With DFT (r2SCAN), we obtain for Mg2SnTe3 (space group P-3m1) a volume of the unit cell of 171.1 Å³ and a number of atoms in the cell of 6.
With DFT (r2SCAN), we obtain for Mn$_5$Fe$_2$S$_8$ (space group I$\bar{4}$m2, tetragonal) a volume of the unit cell of 634.2 Å³ and a number of formula units Z of 2.
Calculations on YPt$_3$Ge (space group P4mm, tetragonal) with DFT (r2SCAN) yield a volume of the unit cell (Z = 1) of 93.30 Å³.
With DFT (r2SCAN), we obtain for B2 HfRu a volume of the unit cell of 33.66 Å³, a number of atoms in the cell of 2 and a volume per atom of 16.83 Å³.
Calculations on MgScNi$_4$ (space group F$\bar{4}$3m, cubic) with DFT (PBEsol) yield a volume of the unit cell (24 atoms) of 308.9 Å³ and a volume per atom of 12.87 Å³.
With DFT (PBEsol), we obtain for NaCa$_2$AgBr$_6$ (space group R3, rhombohedral) a volume of the unit cell (hexagonal axes, Z = 3) of 882.8 Å³.
With rVV10, we obtain for C6H8N2O2Te (space group P21/c) a volume of the unit cell of 788.5 Å³, a number of atoms in the cell of 76 and a volume per atom of 10.37 Å³.
With r2SCAN+rVV10, we obtain for chalcopyrite BeSnN$_2$ a volume of the unit cell of 175.0 Å³ and a number of formula units Z of 4.
With r2SCAN+U, we obtain for Cu$_2$Ni$_2$CoO$_5$ (space group C2/m, monoclinic) a volume of the unit cell of 192.4 Å³, a number of atoms in the cell of 20 and a volume per atom of 9.620 Å³.
Calculations on Cd4Sn2Se3S5 (space group Pm) with DFT (r2SCAN) yield a volume of the unit cell of 391.4 Å³ and a number of formula units Z of 1.
Calculations on Ba$_2$As (space group P$\bar{3}$m1, trigonal) with DFT (PBE) yield a volume of the unit cell of 160.0 Å³ and a number of atoms in the cell of 3.
With DFT (r2SCAN), we obtain for Li7Ni2N3 (space group P-3m1) a volume of the unit cell of 128.4 Å³ and a number of atoms in the cell of 12.
With PBE+D3, we obtain for Ga$_2$AlInO$_6$ (space group R3, rhombohedral) a volume of the unit cell (hexagonal axes) of 311.4 Å³ and a number of atoms in the cell of 30.
With PET-OMat-S (machine-learned potential), we obtain for DyIrSi$_3$ (space group I4mm, tetragonal) a volume of the unit cell of 172.1 Å³, a number of atoms in the cell of 10 and a volume per atom of 17.21 Å³.
Calculations on TiAu$_5$ (space group Cmmm, orthorhombic) with DFT (PBEsol) yield a volume of the unit cell of 201.5 Å³, a number of formula units Z of 2 and a volume per atom of 16.79 Å³.
With MACE-MPA-0 (machine-learned potential), we obtain for Pb$_5$S$_2$Se$_2$Te (space group R3m, rhombohedral) a volume of the unit cell (hexagonal axes, 30 atoms) of 900.0 Å³.
Calculations on TaSi$_3$Ge$_4$ (space group P$\bar{4}$3m, cubic) with PET-OMat-S (machine-learned potential) yield a volume of the unit cell (8 atoms) of 186.1 Å³.
Calculations on Nb$_2$RuNi (space group P4/mmm, tetragonal) with r2SCAN+rVV10 yield a volume of the unit cell (4 atoms) of 59.05 Å³.
With r2SCAN+rVV10, we obtain for RbGe$_2$Br$_5$ (space group Ama2, orthorhombic) a volume of the unit cell of 1015 Å³ and a number of atoms in the cell of 32.
With DFT (PBEsol), we obtain for Nb$_3$Rh (space group Pm$\bar{3}$n, cubic) a volume of the unit cell (8 atoms) of 132.9 Å³.
Calculations on SrPbWO$_6$ (space group P312, trigonal) with PET-MAD-S 1.6 (machine-learned potential) yield a volume of the unit cell (9 atoms) of 135.7 Å³.
With DFT (PBEsol), we obtain for ScAlN2 (space group P4/mmm) a volume of the unit cell of 39.79 Å³ and a number of formula units Z of 1.
With DFT (PBEsol), we obtain for Ta3PdAu2Zn6 (space group Cmmm) a volume of the unit cell of 363.9 Å³, a number of atoms in the cell of 24 and a volume per atom of 15.16 Å³.
Calculations on RbHg$_2$InTe$_4$ (space group I222, orthorhombic) with PET-MAD-S 1.6 (machine-learned potential) yield a volume of the unit cell (16 atoms) of 635.1 Å³.